DFT results

Nb2CSb (R-3m), Sn substituting for Sb, 1 in 13 by PET-MAD-S 1.6 (machine-learned potential) → substitution energy E_sub 0.03 eV
CaF8HfLi2 (I-4), Zn at the Li position (site 2 of 2), 1 of 4 replaced by DFT (PBEsol) → substitution energy E_sub 5.10 eV